Calculated properties

MoN₅Ta₂ [C2, monoclinic] was studied in r²SCAN, where its formation energy equals -0.91 eV/atom.